Within DFT (PBEsol), FeRu6Sb in P4/mmm is found to have a mass per unit volume of 11.87 g/cm3, an average nearest-neighbor distance of 2.607 angstrom, a unit-cell edge length a of 3.800 angstrom, a lattice parameter c of 7.592 angstrom and an average of the 12 shortest interatomic distances from the Ru site of 2.688 angstrom.
rhombohedral Ba6AgO2 in R-3, No. 148 was studied in r²SCAN+rVV10, where its mass per unit volume equals 4.67 g/cm3, its energy relative to competing phases equals 171 meV atom⁻¹, its cohesion energy equals 3.61 eV/atom and its N(EF) equals 0.76 per eV per atom.
NbCo2Cu in P4/mmm was studied in r2SCAN meta-GGA, where its mass per unit volume equals 9.423 g/cm3, its average nearest-neighbor distance equals 2.533 angstrom, its unit-cell edge length a equals 3.794 angstrom, its lattice parameter c equals 3.358 angstrom and its average of the 12 shortest interatomic distances from the Co site equals 2.583 angstrom.
antiperovskite Ce3AlN was studied in r2SCAN meta-GGA, where its mass per unit volume equals 6.39 g/cm3, its energy relative to competing phases equals -25 meV atom⁻¹, its cohesion energy equals 4.94 eV/atom and its N(EF) equals 0.87 per eV per atom.
hexagonal ScFeGe in P-62m, No. 189 was studied in r2SCAN meta-GGA, where its mass per unit volume equals 5.87 g/cm3, its energy relative to competing phases equals 23 meV atom⁻¹, its cohesion energy equals 4.76 eV/atom and its N(EF) equals 0.24 per eV per atom.
Within r²SCAN+rVV10, amorphous Al0.6Hf0.26Ti0.14O1.7 (remark: a learned potential made the glass) is found to have a mass density ρm of 5.297 g/cm3, a Young's modulus (Y) of 149.652 GPa, an average cation coordination number of 5.232, an average bond length of 1.926 angstrom and an energy of formation from the elements of -3.376 eV/atom.
Within r2SCAN meta-GGA, KCaIrH6 in F-43m is found to have a mass per unit volume of 4.333 g/cm3, an average nearest-neighbor distance of 1.894 angstrom, a unit-cell edge length a of 7.520 angstrom and an average of the 12 shortest interatomic distances from the K site of 2.667 angstrom.
amorphous Si0.56Ca0.44OxNy (N/(N+O) = 0.31) was studied in r²SCAN+rVV10 (remark: a learned potential made the glass), where its mass density ρm equals 2.928 g/cm3, its Young's modulus (Y) equals 104.193 GPa, its average cation coordination number equals 4.973, its average bond length equals 2.087 angstrom and its energy of formation from the elements equals -2.577 eV/atom.
orthorhombic YPd2Sn in Pnma, No. 62 was studied in r2SCAN meta-GGA, where its mass per unit volume equals 8.50 g/cm3, its energy relative to competing phases equals 50 meV atom⁻¹, its cohesion energy equals 4.75 eV/atom and its N(EF) equals 0.29 per eV per atom.
cubic TiMoMn4 in F-43m, No. 216 was studied in r2SCAN meta-GGA, where its mass per unit volume equals 7.21 g/cm3, its cohesion energy equals 3.84 eV/atom and its N(EF) equals 0.77 per eV per atom.
Within DFT (PBEsol), hexagonal ZrRuZn in P-62m, No. 189 is found to have a mass per unit volume of 8.796 g/cm3, an average nearest-neighbor distance of 2.653 angstrom, a unit-cell edge length a of 7.216 angstrom, a lattice parameter c of 3.237 angstrom and an average of the 4 shortest interatomic distances from the Zn site of 2.603 angstrom.
tetragonal Au2PdIn in I4/mmm, No. 139 was studied in r2SCAN meta-GGA, where its mass per unit volume equals 14.57 g/cm3, its average nearest-neighbor distance equals 2.819 angstrom, its unit-cell edge length a equals 3.987 angstrom, its lattice parameter c equals 8.822 angstrom and its average of the 12 shortest interatomic distances from the Pd site equals 2.922 angstrom.
Within r²SCAN+rVV10, rhombohedral TiRh3Bi12 in R-3, No. 148 is found to have a mass per unit volume of 10.26 g/cm3, an energy relative to competing phases of 107 meV atom⁻¹, a cohesion energy of 3.40 eV/atom and a N(EF) of 0.40 per eV per atom.
Within r2SCAN meta-GGA, monoclinic KTlBiF6 in P21/c, No. 14 is found to have a mass per unit volume of 6.17 g/cm3, an energy relative to competing phases of 31 meV atom⁻¹ and a cohesion energy of 3.67 eV/atom.
amorphous Ge44S36Sb20 was studied in r²SCAN+rVV10 (remark: a learned potential made the glass), where its dens. equals 4.43 g/cm3.
tetragonal Na8BeAl4Si7O24Cl2 in P-4, No. 81 was studied in r2SCAN meta-GGA, where its mass per unit volume equals 2.29 g/cm3, its energy relative to competing phases equals 60 meV atom⁻¹ and its cohesion energy equals 5.65 eV/atom.
monoclinic In3SbSe6 in P21/m, No. 11 was studied in r²SCAN+rVV10, where its mass per unit volume equals 6.05 g/cm3.
Within r²SCAN+rVV10, SnBi3Sb4 in Amm2 is found to have a mass per unit volume of 8.00 g/cm3.
orthorhombic Hf2Ga3 in Fdd2, No. 43 was studied in r2SCAN meta-GGA, where its mass per unit volume equals 10.83 g/cm3, its energy relative to competing phases equals -18 meV atom⁻¹, its cohesion energy equals 4.81 eV/atom and its N(EF) equals 0.42 per eV per atom.
Within r²SCAN+D3(BJ), monoclinic HfPt2S2Se4 in Cm, No. 8 is found to have a mass per unit volume of 7.998 g/cm3, an average nearest-neighbor distance of 2.482 angstrom, a unit-cell edge length a of 18.40 angstrom, a b-axis lattice constant of 3.670 angstrom, a lattice parameter c of 5.833 angstrom and a cell angle beta (conventional cell) of 91.09 °.
orthorhombic La2TiAu4O2 in Pnma, No. 62 was studied in r2SCAN meta-GGA, where its mass per unit volume equals 10.73 g/cm3, its energy relative to competing phases equals 38 meV atom⁻¹, its cohesion energy equals 5.29 eV/atom and its N(EF) equals 0.50 per eV per atom.
Within r2SCAN meta-GGA, rhombohedral Zr4BN3 in R-3m, No. 166 is found to have a mass per unit volume of 6.82 g/cm3, an energy relative to competing phases of 87 meV atom⁻¹, a cohesion energy of 7.01 eV/atom and a N(EF) of 0.26 per eV per atom.
monoclinic MgThV2O8 in P21, No. 4 was studied in r²SCAN+U, where its mass per unit volume equals 5.31 g/cm3 and its energy relative to competing phases equals 47 meV atom⁻¹.
orthorhombic RbCuBeTe2 in Cmme, No. 67 was studied in r²SCAN+rVV10, where its mass per unit volume equals 5.30 g/cm3 and its cohesion energy equals 3.37 eV/atom.
Within r2SCAN meta-GGA, amorphous W71Zr29 (remark: a learned potential made the glass; some cells are partly ordered) is found to have a dens. of 14.2 g/cm3.
Within a learned potential, amorphous Al0.41Mg0.37Si0.22O1.425 is found to have a ρ_mass of 2.745 g/cm3, a number density of 81.749 atoms/nm³ and an average cation coordination number of 4.389.
Within r²SCAN+rVV10, tetragonal Ba2CaPt4Sb3 in P-4m2, No. 115 is found to have a mass per unit volume of 9.95 g/cm3.
triclinic GdCuW2O8 in P-1, No. 2 was studied in r²SCAN+U, where its mass per unit volume equals 7.86 g/cm3 and its energy relative to competing phases equals 11 meV atom⁻¹.
tetragonal NiS in P4/nmm, No. 129 was studied in r²SCAN+rVV10, where its mass per unit volume equals 4.66 g/cm3, its cohesion energy equals 4.33 eV/atom and its N(EF) equals 0.999 per eV per atom. When NiS (millerite, R3m) is measured, the density is 5.41 g/cm³ and the cohesive energy is 4.12 eV per atom.
Sc2TiN3 in Immm was studied in r2SCAN meta-GGA, where its mass per unit volume equals 4.683 g/cm3, its average nearest-neighbor distance equals 2.171 angstrom, its unit-cell edge length a equals 3.100 angstrom, its b-axis lattice constant equals 4.403 angstrom, its lattice parameter c equals 9.342 angstrom and its average of the 6 shortest interatomic distances from the Ti site equals 2.163 angstrom.
Within r2SCAN meta-GGA, trigonal CuPtAsO6 in P-31c, No. 163 is found to have a mass per unit volume of 7.82 g/cm3.
orthorhombic TiGeO4 in Cmcm, No. 63 was studied in r2SCAN meta-GGA, where its mass per unit volume equals 4.40 g/cm3, its energy relative to competing phases equals 137 meV atom⁻¹ and its cohesion energy equals 5.76 eV/atom.